| compound | space group | theory | remark | result |
|---|---|---|---|---|
| Th₂AgZn₃ | Pmm2, No. 25 | r2SCAN+rVV10 | - | magnetic moment per formula unit 0.00 μB |
| CsLiMoO4 | R3 | r2SCAN+rVV10 | - | total spin moment per formula unit 0.00 μB |
| SiOS | Cmc2₁, No. 36 | r2SCAN meta-GGA | - | magnetic moment 0.00 μB per formula unit |
| Ba₇Bi₃O₂ | I4/mmm, No. 139 | r2SCAN meta-GGA | - | total magnetic moment 0.00 μB per formula unit |
| ν-DyBO₃ | P1̄, No. 2 | DFT (PBE) | 4f moments left out | total magnetic moment 0.00 μB/formula unit |
| MnNbO₄ | I4₁md, No. 109 | r2SCAN+rVV10 | - | total magnetic moment 4.00 μB/formula unit |
| Tl₅CrF₉ | Pmc2₁, No. 26 | PBE+U | another spin order may be lower | net magnetic moment 2.00 μB/formula unit |
| Al₁₇O₂₁N₃ | P1, No. 1 | r2SCAN meta-GGA | - | total magnetic moment 0.00 μB per formula unit |
| Sc₄GeTe₃ | Cmmm, No. 65 | r2SCAN meta-GGA | - | total magnetic moment 0.00 μB/formula unit |
| SrRuP | P4/nmm, No. 129 | r2SCAN+rVV10 | - | total magnetic moment 0.00 μB per formula unit |
| CsSc₅Zr₂Te₁₂ | C2/m, No. 12 | r2SCAN+rVV10 | - | net magnetic moment 0.00 μB/formula unit |
| NiIr3Co4 | C222 | r2SCAN+rVV10 | another spin order may be lower | net magnetic moment 9.45 μB/formula unit |
| Fe₃Se₄ | Fd3̄m, No. 227 | optB86b-vdW | not the ground state; doubtful: the result may owe much to the strain of another method's geometry | magnetic moment 6.51 μB per formula unit |
| SrP₃ | C2/m, No. 12 | r2SCAN+rVV10 | - | total magnetic moment 0.00 μB per formula unit |
| delafossite CuInO2 | R-3m | r2SCAN meta-GGA | - | magnetic moment 0.00 μB per formula unit |
| Sr₂NbMoO₆ | P2₁/c, No. 14 | HSE06 hybrid DFT | - | magnetic moment per formula unit 0.00 μB |
| Ti3GeC2 | P63/mmc | optB86b-vdW | - | total spin moment 0.00 μB/formula unit |
| GaSCl | P3m1, No. 156 | r2SCAN+D4 | - | total magnetic moment 0.00 μB per formula unit |
| Sc₃Pd₄ | R3̄, No. 148 | r2SCAN meta-GGA | - | total spin moment 0.00 μB/formula unit |
| ZnBe₂Te₃ | Cc, No. 9 | r2SCAN+rVV10 | - | net magnetic moment per f.u. 0.00 μB |
| SrRh₃Pt₂ | P6/mmm, No. 191 | r2SCAN meta-GGA | - | magnetic moment per formula unit 0.00 μB |
| Co₂FeAl | P4/mmm, No. 123 | HSE06 hybrid DFT | - | total spin moment 5.42 μB per formula unit |
| Cu₂InBS₄ | I4̄, No. 82 | r2SCAN meta-GGA | - | magnetic moment per formula unit 0.00 μB |
| Ir₂CrGaO₈ | Immm, No. 71 | DFT (PBEsol) | another spin order may be lower | total magnetic moment per formula unit 1.15 μB |
| ZrOsSb | F4̄3m, No. 216 | DFT (PBE) | - | net moment per formula unit 0.00 μB |
| NiAs-type TiSe | P6₃/mmc, No. 194 | r2SCAN meta-GGA | - | total magnetic moment per formula unit 0.00 μB |
| Sc2CoSi2 | C2/m | r2SCAN meta-GGA | - | net moment per formula unit 0.11 μB |
| CsK₂Ag₂H₄I₄F₅ | P4̄2m, No. 111 | r2SCAN meta-GGA | - | net moment per formula unit 0.00 μB |
| ZnB₂C₂ | Pnnm, No. 58 | r2SCAN meta-GGA | - | magnetic moment 0.00 μB per formula unit |
| Fe3Ge | Pm-3m | DFT-LDA | - | magnetic moment 5.86 μB/formula unit |
| MgLa₂FeSe₆ | R3̄, No. 148 | rMS-RPBEl | another spin order may be lower | magnetic moment 1.37 μB per formula unit |
| FeCoZn | P6₃/mmc, No. 194 | DFT (PBEsol) | another spin order may be lower | net moment 3.39 μB/formula unit |